DFT results

| formula | symmetry | system | functional | remark | result |
|---|---|---|---|---|---|
| LiBaAs | P-6m2 | C on As's site | r2SCAN+rVV10 with HSE06 band edges | - | no-phonon line energy for hole trapping by the defect in charge state -1 0.89 eV; Franck–Condon relaxation energy on hole trapping by the -1 charge state 0.32 eV; mean phonon energy of the q → q + 1 hole-capture transition with q = -1 26 meV; Huang–Rhys factor S (lower bound, hole capture, q = -1) 12.3; classical barrier for nonradiative hole capture in charge state -1 0.24 eV; luminescence peak if a centre of charge -1 captures a hole radiatively 0.56 eV |
| Sr3B2S6 | C2/c | vacant S site, site 8f at 0.07 0.2 0.93 | r2SCAN with HSE06 band edges | - | ZPL of the conduction-band-to-defect transition (initial charge state +2) 1.69 eV; classical ΔEb for nonradiative electron capture at charge +2 0.09 eV |
| LuNbO4 | P2/c | Mg on Lu's site | r2SCAN with HSE06 band edges | further charges may be stable | ZPL of the conduction-band-to-defect transition (initial charge state 0) 4.23 eV; relaxation energy for electron capture in charge state 0 1.25 eV; avg. phonon energy (e⁻ capture at q = 0) 59 meV; Huang–Rhys factor (lower bound) for electron capture in the 0 charge state 21.2; classical ΔEb for nonradiative electron capture at charge 0 1.76 eV; free-to-bound emission peak (radiative electron capture, initial q = 0) 2.97 eV |
| Al4SnO7 | Pmn21 | Si-for-Al substitution, site 4b at 0.12 0.17 0 | r2SCAN with HSE06 band edges | - | no-phonon line energy for hole trapping by the defect in charge state 0 3.85 eV; Franck–Condon relaxation energy on hole trapping by the 0 charge state 1.09 eV; mean phonon energy of the q → q + 1 hole-capture transition with q = 0 55 meV; Huang–Rhys factor S (lower bound, hole capture, q = 0) 19.7; classical barrier for nonradiative hole capture in charge state 0 1.75 eV; luminescence peak if a centre of charge 0 captures a hole radiatively 2.76 eV |
| CdGa4As4Se | R3m | Se vacancy | r2SCAN with HSE06 band edges | - | no-phonon line energy for hole trapping by the defect in charge state -1 0.95 eV; Franck–Condon relaxation energy on hole trapping by the -1 charge state 0.18 eV; mean phonon energy of the q → q + 1 hole-capture transition with q = -1 17 meV; Huang–Rhys factor S (lower bound, hole capture, q = -1) 10.6; classical barrier for nonradiative hole capture in charge state -1 0.86 eV; luminescence peak if a centre of charge -1 captures a hole radiatively 0.78 eV |
| Mg5ZnO6 | C2/m | Li-for-Mg substitution, site 4g at 0 0.33 0 | r2SCAN with HSE06 band edges | further charges may be stable | ZPL of the conduction-band-to-defect transition (initial charge state 0) 4.38 eV; relaxation energy for electron capture in charge state 0 0.95 eV; avg. phonon energy (e⁻ capture at q = 0) 72 meV; Huang–Rhys factor (lower bound) for electron capture in the 0 charge state 13.1; classical ΔEb for nonradiative electron capture at charge 0 3.09 eV; free-to-bound emission peak (radiative electron capture, initial q = 0) 3.43 eV |
| alpha-BeCl2 | Ibam | Al-for-Be substitution | r2SCAN+rVV10 with HSE06 band edges | - | no-phonon line energy for hole trapping by the defect in charge state 0 4.85 eV; Franck–Condon relaxation energy on hole trapping by the 0 charge state 1.65 eV; mean phonon energy of the q → q + 1 hole-capture transition with q = 0 31 meV; Huang–Rhys factor S (lower bound, hole capture, q = 0) 53.9; classical barrier for nonradiative hole capture in charge state 0 1.55 eV; luminescence peak if a centre of charge 0 captures a hole radiatively 3.20 eV |
| CNAS (Ca3Al3NbSi2O14) | - | B-for-Si substitution | r2SCAN with HSE06 band edges | - | ZPL of the conduction-band-to-defect transition (initial charge state 0) 3.66 eV; relaxation energy for electron capture in charge state 0 1.68 eV; avg. phonon energy (e⁻ capture at q = 0) 77 meV; Huang–Rhys factor (lower bound) for electron capture in the 0 charge state 21.9; classical ΔEb for nonradiative electron capture at charge 0 0.59 eV; free-to-bound emission peak (radiative electron capture, initial q = 0) 1.98 eV |
| GeAsSe | C2/m | Cl-for-Se substitution | r2SCAN+rVV10 with HSE06 band edges | further charges may be stable | no-phonon line energy for hole trapping by the defect in charge state -1 0.56 eV; Franck–Condon relaxation energy on hole trapping by the -1 charge state 0.10 eV; mean phonon energy of the q → q + 1 hole-capture transition with q = -1 26 meV; classical barrier for nonradiative hole capture in charge state -1 0.53 eV; luminescence peak if a centre of charge -1 captures a hole radiatively 0.46 eV; 300 K emission peak width (FWHM) for capture of a VBM hole by the -1 charge state 0.18 eV |
| Sr3GeO5 | P4/ncc | native Ge interstitial | r2SCAN with HSE06 band edges | further charges may be stable | no-phonon line energy for hole trapping by the defect in charge state 0 2.68 eV; Franck–Condon relaxation energy on hole trapping by the 0 charge state 1.51 eV; mean phonon energy of the q → q + 1 hole-capture transition with q = 0 39 meV; luminescence peak if a centre of charge 0 captures a hole radiatively 1.17 eV; 300 K emission peak width (FWHM) for capture of a VBM hole by the 0 charge state 0.72 eV |
| monoclinic HfO2 | P21/c | Br-for-O substitution, site 4e at 0.43 0.17 0.66 | HSE06 | - | no-phonon line energy for hole trapping by the defect in charge state 0 5.18 eV; Franck–Condon relaxation energy on hole trapping by the 0 charge state 0.84 eV; mean phonon energy of the q → q + 1 hole-capture transition with q = 0 64 meV; Huang–Rhys factor S (lower bound, hole capture, q = 0) 13.2; classical barrier for nonradiative hole capture in charge state 0 5.61 eV; luminescence peak if a centre of charge 0 captures a hole radiatively 4.34 eV |
| α-Si3N4 | P31c | interstitial Mg | HSE06 | further charges may be stable | no-phonon line energy for hole trapping by the defect in charge state +1 4.52 eV; Franck–Condon relaxation energy on hole trapping by the +1 charge state 1.00 eV; mean phonon energy of the q → q + 1 hole-capture transition with q = +1 66 meV; Huang–Rhys factor S (lower bound, hole capture, q = +1) 15.1; classical barrier for nonradiative hole capture in charge state +1 3.10 eV; luminescence peak if a centre of charge +1 captures a hole radiatively 3.52 eV |